{"compound": "cubic AgCr4SnSe8", "space_group": "F-43m, No. 216", "method": "r2SCAN", "single-crystal elastic constant C11 [GPa]": 86.6, "single-crystal elastic constant C12 [GPa]": 57.2, "single-crystal elastic constant C44 [GPa]": 27.0}
{"compound": "Y5SnSe5", "space_group": "C2/m", "method": "r2SCAN+rVV10", "single-crystal elastic constant C44 [GPa]": 28.2, "single-crystal elastic constant C55 [GPa]": 51.4, "single-crystal elastic constant C66 [GPa]": 28.4, "single-crystal elastic constant C15 [GPa]": -14.2, "single-crystal elastic constant C25 [GPa]": 0.5, "single-crystal elastic constant C35 [GPa]": 18.3}
{"compound": "orthorhombic TiAuGaAl", "space_group": "Pmmm, No. 47", "method": "r2SCAN", "single-crystal elastic constant C44 [GPa]": 71.3, "single-crystal elastic constant C55 [GPa]": 64.0, "single-crystal elastic constant C66 [GPa]": 75.3}
{"compound": "monoclinic BaS2 (barium disulfide)", "space_group": "C2/c, No. 15", "method": "r2SCAN+rVV10", "single-crystal elastic constant C44 [GPa]": 23.7, "single-crystal elastic constant C55 [GPa]": 8.9, "single-crystal elastic constant C66 [GPa]": 11.5, "single-crystal elastic constant C15 [GPa]": -2.0, "single-crystal elastic constant C25 [GPa]": 0.5, "single-crystal elastic constant C35 [GPa]": 0.4}
{"compound": "orthorhombic Fe7Co", "space_group": "Immm, No. 71", "method": "r2SCAN", "single-crystal elastic constant C44 [GPa]": 41.8, "single-crystal elastic constant C55 [GPa]": 112, "single-crystal elastic constant C66 [GPa]": 107}
{"compound": "triclinic Ag4SF", "space_group": "P-1, No. 2", "method": "r2SCAN", "single-crystal elastic constant C44 [GPa]": 16.6, "single-crystal elastic constant C55 [GPa]": 14.6, "single-crystal elastic constant C66 [GPa]": 14.2, "single-crystal elastic constant C14 [GPa]": 1.4, "single-crystal elastic constant C15 [GPa]": -4.6, "single-crystal elastic constant C16 [GPa]": 1.1}
{"compound": "ScSbS3", "space_group": "P21/m", "method": "r2SCAN+rVV10", "single-crystal elastic constant C11 [GPa]": 96.2, "single-crystal elastic constant C12 [GPa]": 29.1, "single-crystal elastic constant C13 [GPa]": 19.8, "single-crystal elastic constant C22 [GPa]": 101, "single-crystal elastic constant C23 [GPa]": 18.1, "single-crystal elastic constant C33 [GPa]": 36.7}
{"compound": "monoclinic FeWCl5", "space_group": "C2/c, No. 15", "method": "r2SCAN+U+rVV10", "single-crystal elastic constant C11 [GPa]": 57.0, "single-crystal elastic constant C12 [GPa]": 13.9, "single-crystal elastic constant C13 [GPa]": 9.3, "single-crystal elastic constant C22 [GPa]": 48.5, "single-crystal elastic constant C23 [GPa]": 9.1, "single-crystal elastic constant C33 [GPa]": 27.5}
{"compound": "orthorhombic Y4Ni3Si", "space_group": "Pmm2, No. 25", "method": "r2SCAN", "single-crystal elastic constant C11 [GPa]": 110, "single-crystal elastic constant C12 [GPa]": 65.0, "single-crystal elastic constant C13 [GPa]": 66.8, "single-crystal elastic constant C22 [GPa]": 117, "single-crystal elastic constant C23 [GPa]": 71.0, "single-crystal elastic constant C33 [GPa]": 93.4}
{"compound": "Zr2Ti3Nb2", "space_group": "C2/m", "method": "r2SCAN", "single-crystal elastic constant C46 [GPa]": 10.1}
{"compound": "rhombohedral BiCrO3 (bismuth chromite)", "space_group": "R3c, No. 161", "method": "r2SCAN+U", "single-crystal elastic constant C11 [GPa]": 269, "single-crystal elastic constant C12 [GPa]": 130, "single-crystal elastic constant C13 [GPa]": 77.4, "single-crystal elastic constant C33 [GPa]": 180, "single-crystal elastic constant C44 [GPa]": 87.5, "single-crystal elastic constant C14 [GPa]": -1.4}
{"compound": "tetragonal La2Rh3IrGe4", "space_group": "P-4m2, No. 115", "method": "r2SCAN", "single-crystal elastic constant C11 [GPa]": 213, "single-crystal elastic constant C12 [GPa]": 106, "single-crystal elastic constant C13 [GPa]": 116, "single-crystal elastic constant C33 [GPa]": 207, "single-crystal elastic constant C44 [GPa]": 60.5, "single-crystal elastic constant C66 [GPa]": 43.1}
{"compound": "orthorhombic CaLa3Te4", "space_group": "Cmmm, No. 65", "method": "r2SCAN+rVV10", "single-crystal elastic constant C11 [GPa]": 91.4, "single-crystal elastic constant C12 [GPa]": 13.1, "single-crystal elastic constant C13 [GPa]": 62.4, "single-crystal elastic constant C22 [GPa]": 141, "single-crystal elastic constant C23 [GPa]": 12.5, "single-crystal elastic constant C33 [GPa]": 90.7}
{"compound": "monoclinic Ag2HgGeTe3S", "space_group": "Cm, No. 8", "method": "r2SCAN+rVV10", "single-crystal elastic constant C46 [GPa]": -0.7}
{"compound": "tetragonal Ti2InAl", "space_group": "P4/mmm, No. 123", "method": "r2SCAN", "single-crystal elastic constant C11 [GPa]": 206, "single-crystal elastic constant C12 [GPa]": 59.5, "single-crystal elastic constant C13 [GPa]": 66.1, "single-crystal elastic constant C33 [GPa]": 179, "single-crystal elastic constant C44 [GPa]": 95.4, "single-crystal elastic constant C66 [GPa]": 45.9}
{"compound": "Zr2Ta3Ga4", "space_group": "P21/c", "method": "r2SCAN", "single-crystal elastic constant C11 [GPa]": 285, "single-crystal elastic constant C12 [GPa]": 110, "single-crystal elastic constant C13 [GPa]": 83.6, "single-crystal elastic constant C22 [GPa]": 291, "single-crystal elastic constant C23 [GPa]": 92.8, "single-crystal elastic constant C33 [GPa]": 303}
{"compound": "monoclinic K2Tl2IrO6", "space_group": "C2/m, No. 12", "method": "r2SCAN", "single-crystal elastic constant C46 [GPa]": 2.8}
{"compound": "rhombohedral Au6Ga", "space_group": "R-3, No. 148", "method": "r2SCAN", "remark": "elastically unstable", "single-crystal elastic constant C15 [GPa]": -9.4}
{"compound": "monoclinic Mg3ZrTi2N6", "space_group": "C2/m, No. 12", "method": "r2SCAN", "single-crystal elastic constant C46 [GPa]": -23.8}
{"compound": "tetragonal LaScCo4B4", "space_group": "P4/mmm, No. 123", "method": "r2SCAN", "single-crystal elastic constant C11 [GPa]": 332, "single-crystal elastic constant C12 [GPa]": 113, "single-crystal elastic constant C13 [GPa]": 106, "single-crystal elastic constant C33 [GPa]": 227, "single-crystal elastic constant C44 [GPa]": 86.4, "single-crystal elastic constant C66 [GPa]": 159}
{"compound": "triclinic C20H6F10N2", "space_group": "P-1, No. 2", "method": "r2SCAN+rVV10", "single-crystal elastic constant C45 [GPa]": 4.3, "single-crystal elastic constant C46 [GPa]": 8.3, "single-crystal elastic constant C56 [GPa]": 7.6}
{"compound": "Sc2Te3", "space_group": "R-3", "method": "r2SCAN+rVV10", "single-crystal elastic constant C15 [GPa]": 1.7}
{"compound": "orthorhombic SrAg3Al2", "space_group": "Cmcm, No. 63", "method": "r2SCAN", "single-crystal elastic constant C44 [GPa]": 40.1, "single-crystal elastic constant C55 [GPa]": 25.5, "single-crystal elastic constant C66 [GPa]": 17.0}
{"compound": "orthorhombic Ga2Te3 (gallium(III) telluride)", "space_group": "Imm2, No. 44", "method": "r2SCAN+rVV10", "single-crystal elastic constant C44 [GPa]": 24.3, "single-crystal elastic constant C55 [GPa]": 23.7, "single-crystal elastic constant C66 [GPa]": 9.2}